Computed values

Q: What does r²SCAN give for Nb6PtAu (space group Pm-3)?
A: The DOS at EF with SOC is 1.22 per eV per atom.

Q: What does r²SCAN+rVV10 give for AsTe (space group #225)?
A: The DOS at EF with SOC is 0.48 per eV per atom.

Q: What does r²SCAN give for V3Ir2Pt (space group Imma)?
A: The DOS at EF with SOC is 0.76 per eV per atom and the cohesive energy including spin-orbit coupling is 5.90 eV atom⁻¹.

Task: estimate the r²SCAN result for CGeSbY4 (space group #63).
Answer: DOS at EF with SOC 0.54 per eV per atom

Q: What does r²SCAN give for AuGe2MgSr (space group #119)?
A: The DOS at EF with SOC is 0.22 per eV per atom.

Task: estimate the r²SCAN result for Ni3Te2 (space group #11).
Answer: DOS at EF with SOC 0.75 per eV per atom

Task: estimate the r²SCAN+rVV10 result for NbTe4Ti (space group #10).
Answer: DOS at EF with SOC 0.58 per eV per atom

Task: estimate the r²SCAN result for Zr4SiTe2 (space group I4/mcm).
Answer: DOS at EF with SOC 0.60 per eV per atom

Q: What does r²SCAN give for Al4Ir5Mn (space group #123)?
A: The DOS at EF with SOC is 0.15 per eV per atom and the cohesive energy including spin-orbit coupling is 5.86 eV atom⁻¹.

Q: What does r²SCAN give for O5OsSrZn (space group #2)?
A: The DOS at EF with SOC is 0.28 per eV per atom.

Q: What does r²SCAN+rVV10 give for AsIrLa4Te2 (space group #10)?
A: The DOS at EF with SOC is 0.61 per eV per atom.

Q: What does r²SCAN give for FeIrNiTi (space group #47)?
A: The DOS at EF with SOC is 0.55 per eV per atom and the cohesive energy including spin-orbit coupling is 5.54 eV atom⁻¹.